Formula, Symmetry, Theory, Result
YTiSbO6, Pna21, r2SCAN, unit-cell volume 422.6 Å³; number of formula units Z 4
V6CN5, P-3m1, r2SCAN+SOC, cell volume 104.1 Å³; number of formula units Z 1